Calculated properties

Formula & Symmetry & Case & Method & Result \\
\hline
FeCoGaSi & F-43m & (110) surface plane, film 3.9 angstroms in thickness & PBEsol+DMFT & Sommerfeld constant 74.76 mJ/(mol K²) \\
MoRh & P-6m2 & - & PET-OMAD-S (machine-learned potential) & S(298.15 K) 66.30 J/(mol K) \\
Y2ZrN3 & I4/mmm & - & r2SCAN, quasi-harmonic to first order, at constant pressure, with the electrons' part, if any & r2SCAN isobaric heat capacity at room temperature 125.4 J/(mol K) \\
BaAg₅Ga₇ & Imm2 & - & r2SCAN & distance to the convex hull 90 meV atom⁻¹; atomization energy per atom 2.90 eV per atom; density of states at the Fermi energy 0.25 per eV per atom; bare linear specific-heat coefficient γb 7.7 mJ/(mol K²); density 7.74 g/cm3 \\
V₂CO & P6₃/mmc & [0001], [1-100] shear strain component = +2.4% & PBEsol+DMFT & Sommerfeld constant 6.092 mJ/(mol K²) \\
Ti₂Mo₂C₃ & C2/m & - & r2SCAN & distance to the convex hull 35 meV atom⁻¹; atomization energy per atom 6.83 eV per atom; density of states at the Fermi energy 0.35 per eV per atom; bare linear specific-heat coefficient γb 5.74 mJ/(mol K²); density 6.78 g/cm3 \\
Hf₁₂ZrN₇ & R-3 & - & r2SCAN & distance to the convex hull 94 meV atom⁻¹; atomization energy per atom 7.11 eV per atom; density of states at the Fermi energy 0.58 per eV per atom; bare linear specific-heat coefficient γb 27.4 mJ/(mol K²); density 12.79 g/cm3; SOC-corrected formation energy -1.331 eV per atom \\
FePd2Pt5 & I4/mmm & - & r2SCAN & distance to the convex hull 0.0 meV atom⁻¹; atomization energy per atom 5.35 eV per atom; density of states at the Fermi energy 0.79 per eV per atom; bare linear specific-heat coefficient γb 14.80 mJ/(mol K²); density 17.33 g/cm3; SOC-corrected formation energy -0.181 eV per atom \\
Ti₃MoCo₂Si₂Ge & Amm2 & - & PBEsol+DMFT & Sommerfeld constant 20.718 mJ/(mol K²) \\
CaY3Pd4 & P4/mmm & - & r2SCAN & distance to the convex hull 22 meV atom⁻¹; atomization energy per atom 4.70 eV per atom; density of states at the Fermi energy 0.53 per eV per atom; bare linear specific-heat coefficient γb 10.00 mJ/(mol K²); density 7.10 g/cm3 \\
SrCa₇Mg₅ & Imm2 & - & r2SCAN & distance to the convex hull 51 meV atom⁻¹; atomization energy per atom 1.94 eV per atom; density of states at the Fermi energy 0.83 per eV per atom; bare linear specific-heat coefficient γb 25.5 mJ/(mol K²); density 1.77 g/cm3 \\
ScZr2Au6 & C2/m & - & r2SCAN & distance to the convex hull 47 meV atom⁻¹; atomization energy per atom 4.67 eV per atom; density of states at the Fermi energy 0.36 per eV per atom; bare linear specific-heat coefficient γb 7.65 mJ/(mol K²); density 13.83 g/cm3; SOC-corrected formation energy -0.705 eV per atom \\
YCo2Zn4 & I4/mmm & - & r2SCAN & distance to the convex hull 56 meV atom⁻¹; atomization energy per atom 2.99 eV per atom; density of states at the Fermi energy 0.40 per eV per atom; bare linear specific-heat coefficient γb 6.58 mJ/(mol K²); density 7.57 g/cm3 \\
BaAg₂GeS₄ & I222 & - & r2SCAN+rVV10, harmonic & band-edge frequency ratio f_upper/f_lower of the first phononic bandgap calculated with r2SCAN (1 if no gap exists) 1.29; phonon zero-point energy computed with the r2SCAN functional 32.1 meV atom⁻¹; r²SCAN-calculated S_vib at 298 K 298.4 J/(mol K) \\
K₂SmMoO₄(PO₄) & Ibca & - & r2SCAN & Cv (T = 50 K) 66 J/(mol K); Cv (T = 100 K) 133 J/(mol K); Cv (T = 200 K) 202 J/(mol K); Cv (T = 298 K) 240 J/(mol K); Cv (T = 600 K) 292 J/(mol K); Cv (T = 1000 K) 311 J/(mol K) \\
CaMgAu & I4/mmm & - & r2SCAN & distance to the convex hull 37 meV atom⁻¹; atomization energy per atom 3.05 eV per atom; density of states at the Fermi energy 0.49 per eV per atom; bare linear specific-heat coefficient γb 3.45 mJ/(mol K²); density 6.06 g/cm3; SOC-corrected formation energy -0.662 eV per atom \\